Computed values

orthorhombic MgZn3S2Se2 in Cmm2, no. 35 | r²SCAN | conventional cell volume 350.6 Å³ | number of formula units Z 2
NiAs-type chromium(II) sulfide in P6_3/mmc, no. 194 | r2SCAN+rVV10 | unit cell volume 62.96 Å³ | number of formula units Z 2
Sr5Ga5Bi in P-6m2 | r²SCAN | volume of the conventional unit cell (Z = 1) 306.7 Å³
trigonal iron ditelluride in P-3m1, no. 164 | LDA (remark: not the ground state) | cell volume (Z = 1) 67.10 Å³ | volume per atom 22.37 Å³